DFT results

r²SCAN predicts that H_i in tetragonal Rh18Zn10SnB8 (P4/mbm) has a volume change on inserting one H atom of 3.9 Å3 and a H-induced change in net cell magnetic moment (one atom added) of 0.00 μ_B.